Simulation summary

Compound  Space group  Case  Theory  Result
Ba3ScHf2O9  P-3m1  neutral Ba vacancy (site 1 of 2), 30-atom cell, from the pure elements  DFT (PBEsol)  formation energy 9.3 eV
Hf3TiP4  P3m1  -  r2SCAN meta-GGA  lowest optical phonon at the zone centre (negative if imaginary) 87.57 cm⁻¹
Am2(CO3)2(C2O4)·2H2O  Amm2  -  r2SCAN meta-GGA  net magnetic moment 0.3 μB per atom
hexagonal CaAuIn  #187  -  r2SCAN meta-GGA  mean Bader basin volume (Ca) 14.3 Å³; mean Bader basin volume (Au) 31.3 Å³; mean Bader basin volume (In) 27.1 Å³